DFT results

When MgPd on diamond(001) is calculated with r2SCAN, the interfacial energy is 4.58 J m⁻².

When BaMgAsF in P4/nmm is calculated with r2SCAN, the constant-volume specific heat capacity at 298 K is 0.364 J g⁻¹ K⁻¹.

We ran r2SCAN on Sr2SnO4 in P42/ncm (+3.6% (001) biaxial strain) and found that its cell parameter a is 5.989 Å, its unit-cell parameter c is 12.18 Å, its mass density is 5.443 g/cm³, its average distance from each atom to its closest neighbor is 2.167 Å, its shortest bond length from O to its first coordination sphere is 2.031 Å and its first-shell O bond distance (max.) is 2.149 Å.

When La2PTe in P4/mmm is calculated with LDA, the mean atomic volume is 29 Å3/atom.

We ran r2SCAN on AmMoO4Br in P-1 and found that its net spin moment is 0.0 μ_B/atom.

When MnNb(PO4)2 in P21/m is calculated with r2SCAN+U, the avg. spin mag. moment per Mn (own + induced) is 5 Bohr magnetons and the avg. spin mag. moment per Nb (own + induced) is 1 Bohr magnetons.

We ran r2SCAN on Co3PtAl4 in P4/mmm and found that its N(E_F) including spin-orbit coupling is 0.24 per eV per atom and its atomization energy per atom with SOC is 4.82 eV atom⁻¹.

We ran r2SCAN+rVV10 on amorphous (SiO2)0.53(MgO)0.31(SrO)0.16 (remark: a learned potential made the glass) and found that its average Born effective charge of Mg is 2.00 e, its average Born effective charge of O is -1.71 e, its average Born effective charge of Si is 3.03 e and its average Born effective charge of Sr is 2.42 e.